Calculated properties

compound  space group  method  remark  result
Cu$_2$Fe  No. 11  EAM (force field)  not the ground state  unit-cell volume 71.57 Å³; number of formula units Z 2; volume per atom 11.93 Å³
Sc$_4$P$_3$S  No. 65  DFT (PBEsol)  -  unit-cell volume (Z = 2) 286.2 Å³
Mg4NbSbAs6  Cm  DFT (PBEsol)  -  unit-cell volume (Z = 2) 642.9 Å³; volume per atom 26.79 Å³
Mo6AlSi  P4/mmm  DFT (PBEsol)  -  unit-cell volume 118.9 Å³; number of formula units Z 1
rhombohedral UCaO$_4$  -  r2SCAN meta-GGA  -  unit-cell volume (hexagonal axes) 229.0 Å³; number of atoms in the cell 18; volume per atom 12.72 Å³
CaSiN$_2$  No. 61  rVV10  -  unit-cell volume 791.7 Å³; number of formula units Z 16; volume per atom 12.37 Å³
AlYMg  No. 194  HSEsol+SOC  -  unit-cell volume (Z = 2) 138.5 Å³; volume per atom 23.08 Å³
HfWO4  P4/mmm  DFT (PBEsol)  -  unit-cell volume (6 atoms) 60.69 Å³
ordered Sc$_{0.75}$Al$_{0.25}$N  No. 166  optB86b-vdW  -  unit-cell volume (hexagonal axes, 24 atoms) 254.5 Å³
TiGa$_{15}$Zn$_8$O$_{32}$  No. 166  r²SCANh  -  unit-cell volume (hexagonal axes) 1727 Å³; number of formula units Z 3; volume per atom 10.28 Å³
ZrWSeTe$_3$  No. 156  rev-vdW-DF2  -  unit-cell volume 159.1 Å³; number of formula units Z 1; volume per atom 26.51 Å³
V$_2$WC$_2$Si  No. 194  PET-OMat-S (machine-learned potential)  -  unit-cell volume 134.5 Å³; number of formula units Z 2
InTl$_5$Y$_2$  No. 139  MACE-MPA-0 (machine-learned potential)  -  unit-cell volume 431.1 Å³; number of formula units Z 2; volume per atom 26.94 Å³
BaGe$_2$  No. 63  r2SCAN meta-GGA  -  unit-cell volume 347.5 Å³; number of atoms in the cell 12
Pb$_2$SeS  No. 166  r²SCANh  -  unit-cell volume (hexagonal axes) 336.0 Å³; number of formula units Z 3
LaPd4Cu  Cmmm  HSE12s+SOC  -  unit-cell volume 215.6 Å³; number of atoms in the cell 12; volume per atom 17.96 Å³
N-phase NbNaO$_3$  -  SevenNet-0 (machine-learned potential)  -  unit-cell volume (hexagonal axes) 377.3 Å³; number of atoms in the cell 30; volume per atom 12.58 Å³
Sc4MgCo3  P4/mmm  r2SCAN meta-GGA  -  unit-cell volume (8 atoms) 141.3 Å³
InGa4As5  Imm2  DFT (PBE)  -  unit-cell volume 497.1 Å³; number of formula units Z 2; volume per atom 24.86 Å³
GaAlAs$_2$  No. 8  DFT-LDA  -  unit-cell volume 178.8 Å³; number of formula units Z 2
CuSc$_2$O$_4$  No. 139  HSE06 hybrid DFT  -  unit-cell volume (Z = 2) 147.9 Å³
OsGe2  C2/m  MS2  -  unit-cell volume (Z = 4) 183.8 Å³
TiRuO4  Cmmm  PET-OMat-S (machine-learned potential)  -  unit-cell volume (Z = 2) 129.7 Å³; volume per atom 10.81 Å³
Sn$_4$Pb$_2$Te$_3$Se$_3$  No. 12  DFT (PBEsol)  doubtful: it relaxed to a cell whose proportions differ from the given one's by over 8%  unit-cell volume 704.2 Å³; number of atoms in the cell 24